Computed values

## Mg3Ir2In2 in R-3m
DFT-r2SCAN results
imaginary dielectric function ε2 (interband only) at 3 eV: 11
imaginary dielectric function ε2 (interband only) at 5 eV: 4.7

## In₃Au₂PtScY₂ in Amm2, no. 38
DFT-r2SCAN results
Vzz at the Y nucleus: -2.01 ×10²¹ V/m²
ηQ(Y): 0.68
Vzz at the Sc nucleus: -1.04 ×10²¹ V/m²
ηQ(Sc): 0.40
magnitude of e²qQ/h at the Sc site: 5.54 MHz
highest pure quadrupole resonance frequency of scandium: 1.17 MHz

## AlGaIr₄Co₂ in P4/mmm, no. 123
MACE-MPA-0 (machine-learned potential) results
remark: without LO-TO splitting
highest optical phonon frequency at Γ: 307 1/cm

## amorphous 71.8TiO₂-28.2Al₂O₃ (mol%)
r2SCAN+rVV10 results
remark: a learned potential made the glass; this method failed its lab check; its conductivities tend to be low
κAF(100 K): 0.532 W/(m K)
κAF(150 K): 0.818 W/(m K)
κAF(200 K): 1.03 W/(m K)
κAF(250 K): 1.19 W/(m K)
κAF(400 K): 1.45 W/(m K)
κAF(500 K): 1.54 W/(m K)

## Ac₄N₂Se₂S in C2/m, no. 12
r2SCAN+rVV10 results
E_above_hull: 17 meV atom⁻¹
E_coh: 5.80 eV/atom
ρ: 7.74 g/cm^3
formation energy with SOC: -2.076 eV/atom

## BP(110)/Sb₂S₃(100) stack
r2SCAN+rVV10 results
work per unit area to separate the interface into two free surfaces: 0.71 J m-2
shortest interfacial contact distance: 1.94 angstrom
interface dipole: 0.07 eV

## Sc₂C in P3̄m1, no. 164, (0001) surface plane
DFT-r2SCAN results
remark: on (0001), nearest to Sc
r2SCAN H₂(g) dissociative chemisorption barrier: 0.03 eV
energy of the H₂ dissociation transition state with the r2SCAN functional: 0.03 eV

## TaSbO5 in P4/nmm
DFT-r2SCAN results
remark: doubtful
directionally averaged hole effective mass (harmonic mean): 2.193 m_0

## Na₂Mg₂(C₂O₄)₃·2H₂O in P2₁/c, no. 14
r2SCAN + SOC results
valence-band spin splitting: 0.00 meV
valence-band spin-splitting constant: 0.00 eV Å
conduction-band spin splitting: 0.00 meV
linear spin-splitting coefficient of the conduction band: 0.00 eV Å

## Sc2HfGaC in P4/mmm
DFT-r2SCAN results
computed VBM–CBM gap: 0.00 eV

## Ni₇VSb₂As₂ in I4/mmm, no. 139
DFT-r2SCAN results
average spin moment ms per V site including the moments it induces: 0.75 Bohr magnetons

## AlZnF₅ in Immm, no. 71
DFT-r2SCAN results
E_form: -3.28 eV/atom

## Ba2LaNbO6 in C2/m, F on O's site, site 4i at 0.27 0 0.2
r2SCAN with HSE06 band edges results
remark: further charges may be stable
free-to-bound emission linewidth at 300 K (hole capture in charge state 0): 0.66 eV

## Ga7As6N in I-4m2
GFN1-xTB (tight binding) results
mean atomic volume: 22.1 Å³/atom

## Ni2PdIn in P4/mmm, on the lattice of Ni2AuIn
SevenNet-l3i5 (machine-learned potential) results
lowest zone-center optical phonon frequency (negative if imaginary): 82.78 1/cm

## Hf2ZnN in P63/mmc
r2SCAN+rVV10 results
ρ: 11.78 g/cm^3
E_hull (compound itself excluded from the hull): 104 meV atom⁻¹
E_coh: 6.04 eV/atom
D(EF): 0.37 per eV per atom